## SrGeF6 (space group Fm-3m, No. 225)
PET-MAD-S 1.6 (machine-learned potential) results
frequency of the lowest Γ-point optical mode (negative values denote imaginary frequencies): -32.15 cm-1

## MnRhPtIn (space group F-43m, No. 216)
PBEsol results
frequency of the lowest Γ-point optical mode (negative values denote imaginary frequencies): 126.7 cm-1

## SnPbGe2 (space group Pmc21)
r2SCAN results
frequency of the lowest Γ-point optical mode (negative values denote imaginary frequencies): 28.80 cm-1

## GaAl3As4 (space group P3m1, No. 156), same cell size and shape as InAl3As4
PET-OMAD-S (machine-learned potential) results
frequency of the lowest Γ-point optical mode (negative values denote imaginary frequencies): 52.22 cm-1